First-principles data

Task: estimate the r²SCAN+rVV10 result for CuPtSe<sub>2</sub> (P2<sub>1</sub>/m).
Answer: cell volume V 901.4 Å³ and number of atoms in the cell 48